Computed values

Sr2NbO4 (space group I4/mmm, no. 139)
functional: r2SCAN+rVV10
cell volume (14 atoms): 202.7 Å³

MgYIr4 (space group F-43m, no. 216)
functional: PBEsol
unit cell volume (Z = 4): 405.4 Å³

tetragonal potassium azide
functional: r2SCAN0
unit cell volume: 258.9 Å³
number of formula units Z: 4

Lu2ScHfN4 (space group Cmmm, no. 65)
functional: PET-OMat-S (machine-learned potential)
cell volume V: 199.2 Å³
number of atoms in the cell: 16

MgAg2F8 (space group I422, no. 97)
functional: PBEsol
conventional cell volume: 281.8 Å³
number of formula units Z: 2
volume per atom: 12.81 Å³

Ca2Au12Zn5 (space group R-3m, no. 166)
functional: r²SCAN
unit cell volume (hexagonal axes, Z = 3): 1052 Å³

RuCo2Ni (space group P-6m2)
functional: SevenNet-l3i5 (machine-learned potential)
cell volume: 47.60 Å³
number of atoms in the cell: 4

WB2P4 (space group P63/mmc, no. 194)
functional: HSE06
volume of the conventional unit cell (Z = 2): 189.3 Å³

Ti2Ni3 (space group C2/m, no. 12)
functional: SOGGA11
cell volume: 137.5 Å³
number of atoms in the cell: 10

Co3PtNiSi5 (space group P4mm, no. 99)
functional: PET-OMat-S (machine-learned potential)
unit cell volume (10 atoms): 116.4 Å³

SnGe2SiO8 (space group Immm, no. 71)
functional: PBEsol
unit cell volume: 233.8 Å³
number of formula units Z: 2
volume per atom: 9.741 Å³

NaWSi2 (space group C2/m, no. 12)
functional: r²SCAN
unit-cell volume (Z = 40): 2982 Å³